Calculations on the (010) Ba$_8$Ca$_2$Mg surface (space group C2/m) (terminated by Ba$_8$Ca$_2$Mg over Ba$_8$Ca$_2$Mg) with r²SCAN yield a directionally averaged tensile surface stress of 0.1 N/m. With r²SCAN, we obtain for KHg2ZnF8 (space group P-1) a net spin magnetic moment including spin–orbit interaction of 0.97 μB per formula unit.